DFT results

With PBE+U, we obtain for trigonal CoCu2F6 [No. 164] a conventional cell volume (Z = 3) of 328.6 Å³.
Calculations on monoclinic Ga4BaSe7 [No. 7] with RPBE yield a conventional cell volume of 712.6 Å³ and a number of formula units Z of 2.
Calculations on monoclinic RhCoFeSbAs4 [No. 9] with r²SCAN+rVV10 yield a conventional cell volume of 543.7 Å³ and a number of atoms in the cell of 32.
With r²SCAN+D3(BJ)-ATM, we obtain for monoclinic Zn2OS [No. 8] a conventional cell volume (Z = 4) of 241.2 Å³ and a volume per atom of 15.08 Å³.
With PET-MAD-S 1.6 (machine-learned potential), we obtain for tetragonal Al4CuPt [No. 97] a conventional cell volume of 184.0 Å³, a number of atoms in the cell of 12 and a volume per atom of 15.33 Å³.
Calculations on hexagonal AlCuS2 [No. 194] with r²SCAN+D3(BJ)-ATM yield a conventional cell volume (8 atoms) of 146.2 Å³ and a volume per atom of 18.27 Å³.
Calculations on rhombohedral Zr2Hf2C3P [No. 166] with PET-MAD-S 1.6 (machine-learned potential) yield a conventional cell volume (hexagonal axes, Z = 3) of 338.4 Å³ and a volume per atom of 14.10 Å³.
Calculations on tetragonal Al2MgS4 [No. 82] with r²SCAN+rVV10 yield a conventional cell volume (Z = 2) of 305.2 Å³ and a volume per atom of 21.80 Å³.
With DFT-LDA, we obtain for TiSiO4 [Cmmm] a conventional cell volume (Z = 2) of 106.7 Å³ and a volume per atom of 8.893 Å³.
Calculations on La2Sb [Pnma] with r2SCAN meta-GGA yield a conventional cell volume of 388.9 Å³ and a number of atoms in the cell of 12.
With DFT (PBEsol), we obtain for RuAgCu [P3m1] a conventional cell volume (3 atoms) of 41.52 Å³.
Calculations on orthorhombic Pd2Sc7Te2 [No. 44] with r2SCAN meta-GGA yield a conventional cell volume of 495.4 Å³ and a number of atoms in the cell of 22.
Calculations on rhombohedral Ag3Ba4Si20 [No. 161] with r2SCAN meta-GGA yield a conventional cell volume (hexagonal axes, 162 atoms) of 3462 Å³ and a volume per atom of 21.37 Å³.
With rMS-RPBEl, we obtain for tetragonal Mo2W [No. 123] a conventional cell volume (6 atoms) of 94.00 Å³.
With r2SCAN meta-GGA, we obtain for Pb5S2Se3 [I4/mmm] a conventional cell volume of 567.4 Å³, a number of formula units Z of 2 and a volume per atom of 28.37 Å³.
With DFT (PBEsol), we obtain for orthorhombic Mg2Ba2SiGe [No. 26] a conventional cell volume (12 atoms) of 323.5 Å³.
Calculations on orthorhombic Nb3TiSi2 [No. 42] with DFT (PBEsol) yield a conventional cell volume (24 atoms) of 377.5 Å³.
With HISS, we obtain for trigonal Mo2B [No. 162] a conventional cell volume (9 atoms) of 114.4 Å³ and a volume per atom of 12.71 Å³.
With Vashishta (force field), we obtain for β-tridymite SiO2 [No. 194] a conventional cell volume of 205.7 Å³, a number of atoms in the cell of 12 and a volume per atom of 17.14 Å³.
Calculations on rhombohedral ZnGeAs2 [No. 160] with DFT-LDA yield a conventional cell volume (hexagonal axes) of 262.5 Å³ and a number of formula units Z of 3.
With HISS, we obtain for cubic Zn3V [No. 225] a conventional cell volume of 237.3 Å³ and a number of formula units Z of 4.
With SCAN, we obtain for hexagonal Be [No. 194] a conventional cell volume of 15.86 Å³ and a number of atoms in the cell of 2.
Calculations on orthorhombic SnRb2Br3Cl3 [No. 42] with PET-OMat-S (machine-learned potential) yield a conventional cell volume (Z = 4) of 1246 Å³.
With PET-OMat-S+D3(BJ) (machine-learned potential), we obtain for trigonal In2AsSb [No. 156] a conventional cell volume of 127.3 Å³ and a number of atoms in the cell of 4.